Simulation summary

We ran r2SCAN on BaRhZnIn [R3m, No. 160] and found that its interband contribution to ε2 at 0.5 eV is 40, its interband contribution to ε2 at 0.75 eV is 67, its interband contribution to ε2 at 1 eV is 37, its interband contribution to ε2 at 1.25 eV is 28, its interband contribution to ε2 at 1.5 eV is 21 and its interband contribution to ε2 at 2 eV is 13.
We ran r2SCAN on Sr5Al5Ge [P-6m2, No. 187] and found that its interband contribution to ε2 at 0.5 eV is 22, its interband contribution to ε2 at 0.75 eV is 19, its interband contribution to ε2 at 1 eV is 23, its interband contribution to ε2 at 1.25 eV is 30, its interband contribution to ε2 at 1.5 eV is 25 and its interband contribution to ε2 at 2 eV is 21.
When Ti4NbMn [C2/m] is calculated with r2SCAN, the interband contribution to ε2 at 3 eV is 19 and the interband contribution to ε2 at 5 eV is 9.8.
We ran r2SCAN+rVV10 on Y3Se4 [C2/m, No. 12] and found that its interband contribution to ε2 at 0.5 eV is 2.4, its interband contribution to ε2 at 0.75 eV is 2.9, its interband contribution to ε2 at 1 eV is 2.7, its interband contribution to ε2 at 1.25 eV is 2.6, its interband contribution to ε2 at 1.5 eV is 0.99 and its interband contribution to ε2 at 2 eV is 0.58.